formula & space group & case & functional & remark & result \\
\hline
Sr6TiO8 & Fm-3m & Cl on O's site, site 24e at 0.2 0 0, in the growth that favours it most & r²SCAN with HSE06 band edges & further charges may be stable & formation energy in the +1 charge state with the Fermi level at the valence band maximum -3.62 eV \\
ordered CdTe$_{0.2}$S$_{0.8}$ & I$\bar{4}$m2 & point defect Te$_\text{i}$, at the chemical potential limit most favorable to the defect & r²SCAN+rVV10 with HSE06 band edges & - & formation energy in the +2 charge state with the Fermi level at the valence band maximum 1.13 eV \\
Na$_{2}$HfSi$_{2}$O$_{7}$ & P$\bar{1}$ & point defect V$_\text{Hf}$, at the chemical potential limit most favorable to the defect & r²SCAN with HSE06 band edges & - & formation energy in the +2 charge state with the Fermi level at the valence band maximum 7.58 eV; formation energy in the 0 charge state with the Fermi level at the valence band maximum 8.24 eV; formation energy in the -1 charge state with the Fermi level at the valence band maximum 9.86 eV; formation energy in the -3 charge state with the Fermi level at the valence band maximum 13.19 eV \\
SrCu$_{2}$GeS$_{4}$ & P3$_{2}$21 & point defect Li$_\text{Sr}$, at the chemical potential limit most favorable to the defect & r²SCAN with HSE06 band edges & - & formation energy in the 0 charge state with the Fermi level at the valence band maximum 1.77 eV; formation energy in the -1 charge state with the Fermi level at the valence band maximum 1.85 eV \\